First-principles data

Y3NS2 in No. 164
functional: DFT (r2SCAN)
volume of the conventional unit cell: 112.7 Å³
number of atoms in the cell: 6
volume per atom: 18.79 Å³

InGa2AlS6 in No. 146
functional: DFT (PBEsol)
volume of the conventional unit cell (hexagonal axes): 559.7 Å³
number of formula units Z: 3

Ca6Ir2In in No. 71
functional: DFT (r2SCAN)
volume of the conventional unit cell: 1016 Å³
number of atoms in the cell: 36

Cu2GaAlTe4 in No. 42
functional: PET-OMAD-S (machine-learned potential)
volume of the conventional unit cell: 863.1 Å³
number of atoms in the cell: 32
volume per atom: 26.97 Å³

hexagonal Pd2Ge
functional: optB88-vdW
volume of the conventional unit cell (Z = 3): 138.9 Å³
volume per atom: 15.43 Å³

Cd4Sn2STe5 in P3m1
functional: DFT (r2SCAN)
volume of the conventional unit cell (12 atoms): 336.2 Å³
volume per atom: 28.01 Å³

Ti2Al in No. 62
functional: DFT (r2SCAN)
volume of the conventional unit cell (Z = 4): 198.3 Å³

Ba3Mo2O8 in C2
functional: r2SCAN+U
volume of the conventional unit cell (26 atoms): 439.4 Å³

Cu3Sn in No. 194
functional: OFR2
volume of the conventional unit cell (Z = 2): 111.3 Å³

RbY(TeO3)2 in No. 62
functional: DFT (PBE)
volume of the conventional unit cell: 782.8 Å³
number of formula units Z: 4

VPt4Ge3 in No. 139
functional: DFT (PBEsol)
volume of the conventional unit cell (16 atoms): 243.7 Å³

LiZrNbCu in No. 25
functional: DFT (PBE)
volume of the conventional unit cell (8 atoms): 132.9 Å³

Hg3AsS4Cl in No. 186
functional: vdW-DF-cx
volume of the conventional unit cell: 428.8 Å³
number of atoms in the cell: 18

RuCuP in No. 216
functional: hybrid DFT (HSE06)
volume of the conventional unit cell (Z = 4): 159.7 Å³

RhAu3 in No. 221
functional: SCAN+rVV10
volume of the conventional unit cell: 64.04 Å³
number of atoms in the cell: 4
volume per atom: 16.01 Å³

hexagonal NiSb
functional: vdW-DF2
volume of the conventional unit cell: 80.82 Å³
number of formula units Z: 2

ZrV2Se4 in No. 8
functional: DFT (r2SCAN)
volume of the conventional unit cell: 296.0 Å³
number of atoms in the cell: 14

Mo3AlC2 in P63/mmc
functional: PET-OMAD-S (machine-learned potential)
volume of the conventional unit cell (Z = 2): 145.3 Å³
volume per atom: 12.11 Å³

TaGe2 in No. 139
functional: HISS
volume of the conventional unit cell: 94.78 Å³
number of formula units Z: 2

In2PSb in No. 156
functional: DFT (PBE)
volume of the conventional unit cell (4 atoms): 125.2 Å³
volume per atom: 31.29 Å³

Si3GeS8 in No. 121
functional: DFT-LDA
volume of the conventional unit cell: 477.9 Å³
number of formula units Z: 2
volume per atom: 19.91 Å³

fcc Cu
functional: TPSS
volume of the conventional unit cell (4 atoms): 46.02 Å³
volume per atom: 11.51 Å³

cadmoselite (CdSe)
functional: r2SCAN-L
volume of the conventional unit cell (4 atoms): 116.6 Å³

LaGa3 in No. 59
functional: r2SCAN+SOC
volume of the conventional unit cell (Z = 2): 173.1 Å³

Y4CGa2 in No. 139
functional: SevenNet-l3i5 (machine-learned potential)
remark: doubtful: it relaxed to a cell whose proportions differ from the given one's by over 8%
volume of the conventional unit cell: 341.1 Å³
number of atoms in the cell: 14
volume per atom: 24.36 Å³

Li5O2F in No. 156
functional: DFT (r2SCAN)
volume of the conventional unit cell: 69.20 Å³
number of formula units Z: 1

Zn2NF in No. 160
functional: DFT (PBEsol)
volume of the conventional unit cell (hexagonal axes): 159.4 Å³
number of atoms in the cell: 12
volume per atom: 13.28 Å³

RbAgSe4 in No. 19
functional: r2SCAN+rVV10
volume of the conventional unit cell: 677.3 Å³
number of formula units Z: 4

Sr4Pd2Bi5 in P2/m
functional: r2SCAN+rVV10
volume of the conventional unit cell (Z = 1): 344.4 Å³

chalcopyrite CdSnP2 in No. 122
functional: DFT (r2SCAN)
volume of the conventional unit cell: 408.3 Å³
number of formula units Z: 4

PrOs2 in P63/mmc
functional: r2SCAN+rVV10
volume of the conventional unit cell: 225.6 Å³
number of atoms in the cell: 12
volume per atom: 18.80 Å³

MgIn2SeS3 in P1
functional: SevenNet-0 (machine-learned potential)
volume of the conventional unit cell: 190.0 Å³
number of atoms in the cell: 7